First-principles data

When tetragonal LuO2H is calculated with HSE06, the net magnetization is 0.00 Bohr magnetons per atom.

When perovskite-type NbRbO3 (Amm2) is calculated with r²SCAN, the net magnetization is 0.00 Bohr magnetons per atom.

We ran r²SCAN on barium calcium zirconium oxide (BaCaZr2O6) (P4_2mc) and found that its net magnetization is 0.00 Bohr magnetons per atom.

We ran r²SCAN+rVV10 on W2Ga5 intermetallic (P4/mbm) and found that its net magnetization is 0.00 Bohr magnetons per atom.